Calculated properties

formula, symmetry, method, result, lab value
Ca1 O8 P2 Zr1, C2/m, DFT-PBEsol, ΘD (elastic) 508.4 K, -
Se2 Sn1 Te2 W1, P3m1, rVV10, average volume per atom 27 Å3/atom, -
Cu3AsS4, I-42m, DFT-r2SCAN, K/μ 2.30; vl 5.36 km/s; shear sound velocity 2.81 km/s; mean acoustic wave velocity 3.15 km/s; characteristic Debye temperature Θ 357 K; κ_min 0.89 W/m·K, "Cu3AsS4 (phase not stated): longitudinal speed of sound 5.5 km/s (298 K, ultrasound), transverse speed of sound 3.3 km/s (298 K, ultrasound)"
Ba2La2Sc2HfRu2As2O8, I4/mmm, r2SCAN with the coupling to phonons, Sommerfeld constant γ from r2SCAN 16.03 mJ/(mol K²), -
trigonal SrSb2O6(10-12)/tetragonal ZrO2(100), -, r2SCAN+rVV10, ideal work of separation (W_sep) 2.07 J/m^2; minimum interfacial distance 1.96 Å; interface dipole 0.938 eV, -
Mg4ZnSSe4, R3m, DFT-PBEsol, lowest optical phonon frequency at Γ (imaginary shown as negative) 31.78 1/cm; average high-frequency dielectric constant 5.124; polarization-averaged long-wavelength refractive index 2.264, -
Ag3 Pd2 Y2, C2/m, DFT-r2SCAN, average Y Bader charge 1.72 e; average Pd Bader charge -1.15 e; average Ag Bader charge -0.38 e, -
Ca4AgAl, P4/mmm, DFT-r2SCAN, volume-normalised absorption cross-section of a small spherical particle in water over 400–700 nm 49 μm²/μm³; volume-normalised absorption cross-section of a small spherical particle in water over 700–1350 nm 5.3 μm²/μm³, -